Computed values

## orthorhombic Cu$_{2}$GeSe$_{3}$
DFT (PBEsol) results
conventional cell volume: 254.6 Å³
number of formula units Z: 2
volume per atom: 21.22 Å³

## orthorhombic Au$_{4}$Rb$_{4}$Se$_{2}$TeS in #44
DFT-LDA results
conventional cell volume: 722.6 Å³
number of formula units Z: 2

## tetragonal NbHf$_{2}$CN$_{2}$ in #107
PET-OMat-S (machine-learned potential) results
conventional cell volume: 140.9 Å³
number of formula units Z: 2
volume per atom: 11.74 Å³

## orthorhombic Fe-Pt-Pd compound Fe$_{5}$Pt$_{4}$Pd in #47
SevenNet-0 (machine-learned potential) results
conventional cell volume (Z = 1): 139.8 Å³

## orthorhombic W$_{2}$SiGe$_{3}$ in #38
DFT (PBEsol) results
conventional cell volume: 174.2 Å³
number of formula units Z: 2
volume per atom: 14.52 Å³

## cubic Mg-Pt-Pd-Sn compound MgPtPdSn in #216
SevenNet-l3i5 (machine-learned potential) results
conventional cell volume (Z = 4): 275.3 Å³

## KZnSn in P4/nmm
r2SCAN meta-GGA results
conventional cell volume: 176.6 Å³
number of atoms in the cell: 6

## orthorhombic RhGaS (rhodium gallium sulfide) in #31
r2SCAN meta-GGA results
conventional cell volume (6 atoms): 97.35 Å³
volume per atom: 16.23 Å³

## monoclinic BaYLiSe$_{3}$ (barium yttrium lithium selenide) in #11
DFT (PBEsol) results
conventional cell volume: 321.5 Å³
number of atoms in the cell: 12
volume per atom: 26.79 Å³

## chalcopyrite GaLiTe$_{2}$
DFT (PBE) results
conventional cell volume (Z = 4): 492.5 Å³

## cubic Laves phase Pd$_{2}$Ca
DFT (PBE) results
conventional cell volume: 464.4 Å³
number of atoms in the cell: 24
volume per atom: 19.35 Å³

## monoclinic Lu$_{6}$Ge$_{4}$O$_{17}$ in #13
HSE06 hybrid DFT results
conventional cell volume (Z = 2): 739.3 Å³

## monoclinic VSbO$_{4}$ in #15
r2SCAN meta-GGA results
conventional cell volume (24 atoms): 318.0 Å³
volume per atom: 13.25 Å³

## HfWO4 in I41md
mBEEF results
conventional cell volume: 281.7 Å³
number of atoms in the cell: 24

## triclinic Na$_{32}$Mn$_{7}$O$_{32}$C in #1
r²SCAN+U results
conventional cell volume (Z = 1): 938.2 Å³
volume per atom: 13.03 Å³

## gamma-Ni
PET-OMat-S (machine-learned potential) results
conventional cell volume: 43.06 Å³
number of atoms in the cell: 4
volume per atom: 10.76 Å³